First-principles data

* amorphous Hf38La33Si29 oxide: r²SCAN+rVV10 (remark: a learned potential made the glass) harmonic specific heat at 100 K 0.153 J/(g K), harmonic specific heat at 150 K 0.221 J/(g K), harmonic specific heat at 200 K 0.273 J/(g K), harmonic specific heat at 250 K 0.313 J/(g K), harmonic specific heat at 300 K 0.343 J/(g K), harmonic specific heat at 400 K 0.384 J/(g K)
* amorphous Al62Ba20Si18 oxynitride with 34% N: r²SCAN+rVV10 (remark: a learned potential made the glass) harmonic specific heat at 500 K 0.689 J/(g K), harmonic specific heat at 600 K 0.724 J/(g K)
* amorphous Ta2O5-PbO (40.8 mol% Ta2O5, balance PbO): r²SCAN+rVV10 (remark: a learned potential made the glass) harmonic specific heat at 500 K 0.291 J/(g K), harmonic specific heat at 600 K 0.300 J/(g K)
* amorphous Sb55Se18Te16Ga11: r²SCAN+rVV10 (remark: a learned potential made the glass) harmonic specific heat at 500 K 0.226 J/(g K), harmonic specific heat at 600 K 0.226 J/(g K)
* amorphous Se68Sb25Ge7: r²SCAN+rVV10 (remark: a learned potential made the glass) harmonic specific heat at 500 K 0.275 J/(g K), harmonic specific heat at 600 K 0.277 J/(g K)
* amorphous Ta52Ba19Ti17W12 oxide: r²SCAN+rVV10 (remark: a learned potential made the glass) harmonic specific heat at 100 K 0.148 J/(g K), harmonic specific heat at 150 K 0.209 J/(g K), harmonic specific heat at 200 K 0.257 J/(g K), harmonic specific heat at 250 K 0.293 J/(g K), harmonic specific heat at 300 K 0.320 J/(g K), harmonic specific heat at 400 K 0.357 J/(g K)
* amorphous Si90N10 at 2.432 g/cm³: r²SCAN+rVV10 (remark: a learned potential made the glass) harmonic specific heat at 100 K 0.284 J/(g K), harmonic specific heat at 150 K 0.451 J/(g K), harmonic specific heat at 200 K 0.576 J/(g K), harmonic specific heat at 250 K 0.664 J/(g K), harmonic specific heat at 300 K 0.725 J/(g K), harmonic specific heat at 400 K 0.802 J/(g K)
* amorphous PbO-Bi2O3-WO3 (24.2 mol% Bi2O3 and 18.6 mol% WO3, balance PbO): r²SCAN+rVV10 (remark: a learned potential made the glass) harmonic specific heat at 500 K 0.252 J/(g K), harmonic specific heat at 600 K 0.258 J/(g K)
* amorphous Se51Ge36P7S6: r²SCAN+rVV10 (remark: a learned potential made the glass) harmonic specific heat at 100 K 0.227 J/(g K), harmonic specific heat at 150 K 0.279 J/(g K), harmonic specific heat at 200 K 0.306 J/(g K), harmonic specific heat at 250 K 0.321 J/(g K), harmonic specific heat at 300 K 0.330 J/(g K), harmonic specific heat at 400 K 0.340 J/(g K)
* amorphous Co81Ta19: DFT-r2SCAN (remark: a learned potential made the glass) harmonic specific heat at 500 K 0.296 J/(g K), harmonic specific heat at 600 K 0.298 J/(g K)
* amorphous Te74Ge20Se6: r²SCAN+rVV10 (remark: a learned potential made the glass) harmonic specific heat at 100 K 0.175 J/(g K), harmonic specific heat at 150 K 0.196 J/(g K), harmonic specific heat at 200 K 0.205 J/(g K), harmonic specific heat at 250 K 0.210 J/(g K), harmonic specific heat at 300 K 0.213 J/(g K), harmonic specific heat at 400 K 0.216 J/(g K)
* amorphous Si0.77C0.05N0.18 (2.630 g/cm3): r²SCAN+rVV10 (remark: a learned potential made the glass) harmonic specific heat at 500 K 0.875 J/(g K), harmonic specific heat at 600 K 0.911 J/(g K)
* amorphous S83Te9Ge8: r²SCAN+rVV10 (remark: a learned potential made the glass) harmonic specific heat at 100 K 0.309 J/(g K), harmonic specific heat at 150 K 0.393 J/(g K), harmonic specific heat at 200 K 0.447 J/(g K), harmonic specific heat at 250 K 0.481 J/(g K), harmonic specific heat at 300 K 0.503 J/(g K), harmonic specific heat at 400 K 0.529 J/(g K)
* amorphous N0.5Si0.5 (3.029 g/cm3): r²SCAN+rVV10 (remark: a learned potential made the glass) harmonic specific heat at 100 K 0.169 J/(g K), harmonic specific heat at 150 K 0.326 J/(g K), harmonic specific heat at 200 K 0.470 J/(g K), harmonic specific heat at 250 K 0.594 J/(g K), harmonic specific heat at 300 K 0.696 J/(g K), harmonic specific heat at 400 K 0.845 J/(g K)
* amorphous Si0.79N0.16H0.05 (2.418 g/cm3): r²SCAN+rVV10 (remark: a learned potential made the glass) harmonic specific heat at 500 K 0.882 J/(g K), harmonic specific heat at 600 K 0.916 J/(g K)
* amorphous Al2O3-SiO2-HfO2-TiO2 (27.5 mol% SiO2, 24.8 mol% HfO2 and 17 mol% TiO2, balance Al2O3): r²SCAN+rVV10 (remark: a learned potential made the glass) harmonic specific heat at 100 K 0.179 J/(g K), harmonic specific heat at 150 K 0.292 J/(g K), harmonic specific heat at 200 K 0.387 J/(g K), harmonic specific heat at 250 K 0.465 J/(g K), harmonic specific heat at 300 K 0.526 J/(g K), harmonic specific heat at 400 K 0.612 J/(g K)
* amorphous HfO2-SrO (31 mol% SrO, balance HfO2): r²SCAN+rVV10 (remark: a learned potential made the glass) harmonic specific heat at 100 K 0.138 J/(g K), harmonic specific heat at 150 K 0.197 J/(g K), harmonic specific heat at 200 K 0.242 J/(g K), harmonic specific heat at 250 K 0.274 J/(g K), harmonic specific heat at 300 K 0.298 J/(g K), harmonic specific heat at 400 K 0.327 J/(g K)
* amorphous MgO-doped Al2O3 (24.6 mol% MgO): r²SCAN+rVV10 (remark: a learned potential made the glass) harmonic specific heat at 100 K 0.228 J/(g K), harmonic specific heat at 150 K 0.406 J/(g K), harmonic specific heat at 200 K 0.564 J/(g K), harmonic specific heat at 250 K 0.694 J/(g K), harmonic specific heat at 300 K 0.797 J/(g K), harmonic specific heat at 400 K 0.938 J/(g K)
* amorphous Al39Ba25Zr20Si16 oxide: r²SCAN+rVV10 (remark: a learned potential made the glass) harmonic specific heat at 100 K 0.204 J/(g K), harmonic specific heat at 150 K 0.300 J/(g K), harmonic specific heat at 200 K 0.377 J/(g K), harmonic specific heat at 250 K 0.438 J/(g K), harmonic specific heat at 300 K 0.486 J/(g K), harmonic specific heat at 400 K 0.551 J/(g K)
* amorphous SiO2-SrO-CaO (24 mol% SrO and 16 mol% CaO, balance SiO2): r²SCAN+rVV10 (remark: a learned potential made the glass) harmonic specific heat at 500 K 0.770 J/(g K), harmonic specific heat at 600 K 0.809 J/(g K)
* amorphous Si0.66Ca0.34O0.63N0.69: r²SCAN+rVV10 (remark: a learned potential made the glass) harmonic specific heat at 500 K 0.907 J/(g K), harmonic specific heat at 600 K 0.960 J/(g K)
* amorphous SiO2-Al2O3-ZrO2 (25 mol% Al2O3 and 22.5 mol% ZrO2, balance SiO2): r²SCAN+rVV10 (remark: a learned potential made the glass) harmonic specific heat at 100 K 0.230 J/(g K), harmonic specific heat at 150 K 0.370 J/(g K), harmonic specific heat at 200 K 0.487 J/(g K), harmonic specific heat at 250 K 0.583 J/(g K), harmonic specific heat at 300 K 0.660 J/(g K), harmonic specific heat at 400 K 0.772 J/(g K)
* amorphous GeO2-Ta2O5-ZrO2-TeO2 (18.3 mol% Ta2O5, 5.9 mol% ZrO2 and 5.9 mol% TeO2, balance GeO2): r²SCAN+rVV10 (remark: a learned potential made the glass) harmonic specific heat at 500 K 0.472 J/(g K), harmonic specific heat at 600 K 0.491 J/(g K)
* amorphous (TeO2)0.7(B2O3)0.3: r²SCAN+rVV10 (remark: a learned potential made the glass) harmonic specific heat at 500 K 0.555 J/(g K), harmonic specific heat at 600 K 0.584 J/(g K)